DFT results

W2Mo5 (R-3m)
functional: PBEsol
cell volume V (hexagonal axes): 323.2 Å³
number of atoms in the cell: 21
volume per atom: 15.39 Å³

CuSm2O4 (No. 64)
functional: r2SCAN+U
cell volume V: 369.3 Å³
number of atoms in the cell: 28

K2TeI2Br2 (No. 59)
functional: HSE06
cell volume V (14 atoms): 589.8 Å³

Al (Fm-3m)
functional: MACE-MPA-0 (machine-learned potential)
cell volume V: 65.88 Å³
number of atoms in the cell: 4